DFT results

| Crystal | Space group | Method | Remark | Formation enthalpy [eV atom⁻¹] | experimental value |
|---|---|---|---|---|---|
| Ba1 Cu1 In5 | P4/mmm | AM05 | - | -0.16 | - |
| Co1 Rh3 Sb1 Sc3 Te3 Zr1 | Cm | r²SCAN+rVV10 | - | -1.06 | - |
| hexagonal Sc3In | P63/mmc | GGA-PBEsol | - | -0.32 | - |
| cesium tetrachloromanganate(II) (Cs2MnCl4) | I4/mmm | HSE | not the ground state | -1.94 | Cs2MnCl4 (phase not stated): formation enthalpy = -333.8 kcal/mol (298 K, solution calorimetry) |
| Si4 Ti3 | Cmcm | r²SCAN | - | -0.58 | - |
| Eu1 Pd2 Si2 | I4/mmm | GGA-PBEsol | - | -0.91 | - |
| Cu1 La4 O1 P4 | Cm | r²SCAN+rVV10 | - | -1.83 | - |
| Al1 Au7 | P-1 | r²SCAN | - | -0.11 | - |
| Ag1 Cl5 K4 | R-3m | GGA-PBEsol | - | -1.67 | - |
| Au4In3Ga | P2/c | r²SCAN | - | -0.22 | - |
| nickel metavanadate (NiV2O6) | C2/c | r²SCAN+U | - | -2.11 | - |
| Ru2CuAl | P4mm | r²SCAN | - | -0.19 | - |